DFT results

Ta₂V₃Ni intermetallic (R3̄m) by DFT-PBEsol -> softest optical mode frequency at q = 0 (negative if unstable) 131.4 cm^-1
ordered In₀.₂Ga₀.₈As (I4̄) by GFN1-xTB (tight binding) -> softest optical mode frequency at q = 0 (negative if unstable) 62.30 cm^-1
CaAg₂Zn₂ intermetallic (I4/mmm) by SG4 -> softest optical mode frequency at q = 0 (negative if unstable) 90.64 cm^-1
copper silicide (Cu₃Si₂) (R3̄m), [0001]–[11̄00] shear strain: +2.25% by DFT-r2SCAN -> softest optical mode frequency at q = 0 (negative if unstable) 82.71 cm^-1
Al₂In₂N₃Sb (Cm) by DFT-r2SCAN -> softest optical mode frequency at q = 0 (negative if unstable) 54.31 cm^-1
cesium sodium mercury fluoride (CsNaHgF₆) (P3m1) by DFT-HSE06 -> softest optical mode frequency at q = 0 (negative if unstable) -586.6 cm^-1
AuSn₂ intermetallic (Pnnm), biaxial ε∥ = +3%, (010) plane by DFT-r2SCAN -> softest optical mode frequency at q = 0 (negative if unstable) 44.68 cm^-1
Kr (Pm-3n) by rVV10 -> softest optical mode frequency at q = 0 (negative if unstable) 12.10 cm^-1